Simulation summary

According to DFT (r2SCAN), cubic Ba2YIrO6 in Fm-3m, cubic has a ρ of 7.42 g/cm^3, a cohesive energy (E_coh) of 5.87 eV/atom and an electronic DOS g(EF) of 0.301 per eV per atom.
As measured, PbF2 (phase not stated) has a density of 8.24 g/cm³ (298 K) and a cohesive energy of 3.51 eV per atom (heats of formation). At the r2SCAN+rVV10 level, tetragonal PbF2 in P4/nmm, tetragonal shows a ρ of 8.87 g/cm^3, an E_compound − E_competing phases of 24 meV atom⁻¹ and a cohesive energy (E_coh) of 4.19 eV/atom.
According to hybrid DFT (HSE06), elpasolite Rb2KBiF6 has a theoretical Eg of 6.08 eV.
At the SevenNet-l3i5 (machine-learned potential) level, orthorhombic Sr3As4 (010) in Fdd2, orthorhombic (13.3 Å film) shows a γ_surf of 0.43 J/m².
According to DFT-PBEsol, trigonal Sr2ThS3 in P-3m1, trigonal (wavelength: 633, thickness: 200) has a minimum plasma frequency over polarization directions of 0.85 eV, a second-highest principal plasma energy divided by the highest of 1, a power reflection coefficient at 633 nm of 14 %, a −Re(ε)/Im(ε) at a wavelength of 633 nm of 0.00, a perceptual lightness L* of 48 and a redness (a*) of -10.
At the Boltzmann equation in PET-MAD, on a structure that the potential relaxed and DFT didn't level, trigonal NaSbTeO6 in P312, trigonal (temperature: 300) shows a ratio of coherences' conductivity κC to total lattice thermal conductivity at 300 K (Boltzmann equation, machine-learned force field) of 2 %, a relative contribution of four-phonon processes to the scattering of heat-carrying modes at 300 K, from the Boltzmann transport equation with a machine-learned potential of 12 % and a MLIP-BTE mean free path Λ50 at 50% thermal conductivity accumulation at 300 K of 39.5 nm.
According to r2SCAN+rVV10, monoclinic RbGd3O4F2 in P21/m, monoclinic (remark: the magnetic order is undecided) has a net magnetization of 0.00 Bohr magnetons per atom.
According to r2SCAN+D4, Hg3RhSe2F5 in C2/m has a cell volume per atom of 18.5 Å3/atom.